{"compound": "Ti₁₂SnSb₃", "space_group": "Pmmm", "method": "DFT-r2SCAN", "rigidity modulus [GPa]": 62.3, "modulus of elasticity [GPa]": 159, "Poisson coefficient": 0.28, "volumetric mass density [g/cc]": 6.12, "inverse volume compressibility [GPa]": 119, "universal anisotropy": 0.14}
{"compound": "LiAcOTe", "space_group": "P4/nmm", "method": "DFT-HSE06", "calculated smallest direct band-gap energy E_g,dir [eV]": 3.11, "calculated E_g (with SOC) [eV]": 2.78, "calculated spin-orbit-corrected direct band-gap energy [eV]": 2.78}
{"compound": "Hf4FeC3", "space_group": "P63/mmc", "method": "DFT-r2SCAN", "formation energy from the elements [eV per atom]": -0.72}
{"compound": "Y₂CoPd", "space_group": "P4/mmm", "method": "DFT-r2SCAN", "bulk modulus K [GPa]": 86}